{"compound": "AlAu2Sr", "space_group": "#166", "method": "PBEsol", "remark": "doubtful", "intraband plasma frequency ωp (E ∥ c) [eV]": 3.071, "c-axis resistivity–mean free path product [10⁻¹⁶ Ω m²]": 36.83}